At the DFT (r2SCAN) level, ordered In2Se0.5S0.5 [No. 166] (2:2 superlattice) shows an E_f of -0.4 eV/atom.
According to DFT (r2SCAN), Gd2Cr2C3 [C2/m] has a plasma energy of 2.02 eV, a Fermi-surface rms average of vF of 2.00 ×10⁵ m/s, a product of resistivity and mean free path of 26.1 ×10⁻¹⁶ Ω m², a lowest Drude plasma frequency of 1.40 eV, a maximum plasma frequency of 2.65 eV and a ρλ along the most favorable axis of 15.7 ×10⁻¹⁶ Ω m².
According to r2SCAN+U, Zn2WMoO6 [P21/c] has an electron DOS effective mass of 0.84 m_e, a NC (300 K) of 1.9e+19 cm⁻³, an energy distance to the next-lowest conduction band with the same spin orientation of 0.32 eV, an E_CBM(opposite spin) − E_CBM of 0.60 eV, an effective mass of holes of 3.6 m_e and a hole density-of-states effective mass of 3.3 m_e.
At the GFN1-xTB (tight binding) level, MgBe3SeTe3 [No. 160] (-2.4% [0001] uniaxial strain) shows a minimum optical phonon frequency ω_min at the Γ point (imaginary modes negative) of 48.15 1/cm.
According to r2SCAN shifted to the HSE06 gap, lithium yttrium tungsten oxide (LiYW2O8) [No. 13] has a static refractive index n(0) of 2.07, an ion-clamped dielectric constant of 4.29, an index of refraction at 589 nm of 2.12, a long-wavelength refractive-index anisotropy of 0.096, an optical birefringence at 589 nm of 0.104 and an Abbe's number of 31.
At the DFT (PBEsol) level, Hg2SnGeP4 [I-4] shows a minimum optical phonon frequency ω_min at the Γ point (imaginary modes negative) of 37.78 1/cm.
At the DFT (PBEsol) level, SnPtS4 [Imma] shows an E_f of -0.5 eV/atom.
At the DFT (r2SCAN) level, the Zr-Co-Pd compound Zr6CoPd [No. 139] shows a mean Zr Bader volume of 19.8 Å^3, a mean Co Bader volume of 19.8 Å^3 and a mean Pd Bader volume of 23.3 Å^3.
At the rVV10 level, Al4SeS3Cl4 [No. 156] shows an E_f of -1.4 eV/atom.
At the r2SCAN with independent particles and HSE06's gap, where absorption reaches 1 per μm level, Sr4Ta6O19 [I23] (gap: HSE06, wavelength: 589, thickness: 500) (remark: 0.74 eV above the gap) shows a photon energy at which the absorption coefficient reaches 1 μm⁻¹ of 4.54 eV.
According to DFT (r2SCAN), calcium tin zinc oxide (CaSnZn2O4) [No. 10] has a density ρ of 5.957 g cm⁻³, a mean distance to the closest neighbouring atom of 2.214 Å, an a-axis lattice constant of 5.606 Å, a lattice constant b of 3.283 Å, a c of 5.641 Å and an interaxial angle β in the conventional cell of 108.3 deg.
At the DFT (PBEsol) level, magnesium bismuth oxide (MgBiO3) [No. 148] shows a theoretical band gap of 0.8 eV.